DFT results

BEEF-vdW run on Be2BaP2 [P-3m1, no. 164] finished: conventional cell volume (Z = 1) = 94.16 Å³
r2SCAN run on digallium pentatelluride (Ga2Te5) [I4/m, no. 87] finished: conventional cell volume (14 atoms) = 458.4 Å³, volume per atom = 32.74 Å³
PET-MAD-S 1.6 (machine-learned potential) run on Ag4CuZn [C2/m, no. 12] finished: conventional cell volume = 189.9 Å³, number of atoms in the cell = 12
r²SCAN+D4 run on ScO(OH)·H2O [P21] finished: conventional cell volume (14 atoms) = 136.2 Å³, volume per atom = 9.730 Å³
PBEsol+D3(BJ) run on AgZn [I4_1/amd, no. 141] finished: conventional cell volume (Z = 4) = 116.5 Å³
r²SCAN+U run on Na2CoH2P2O6 [P2_12_12_1, no. 19] finished: conventional cell volume = 592.8 Å³, number of formula units Z = 4
HSE06 run on Al3In4NP6 [R3m, no. 160] finished: conventional cell volume (hexagonal axes) = 919.6 Å³, number of formula units Z = 3, volume per atom = 21.90 Å³
MACE-MPA-0 (machine-learned potential) run on SnY4Te4 [C2/m, no. 12] finished: conventional cell volume (18 atoms) = 597.6 Å³, volume per atom = 33.20 Å³
PBE run on AlGa2InAs4 [Cm, no. 8] finished: conventional cell volume = 401.7 Å³, number of formula units Z = 2, volume per atom = 25.11 Å³
r²SCAN+rVV10 run on CaPbAl4O8 [Imm2] finished: conventional cell volume = 355.3 Å³, number of atoms in the cell = 28
r²SCAN+rVV10 run on Cu7Ni2Te12 [P-31m] finished: conventional cell volume (21 atoms) = 488.5 Å³
PBEsol run on ZrSi3C4 [P-4m2] finished: conventional cell volume = 93.54 Å³, number of formula units Z = 1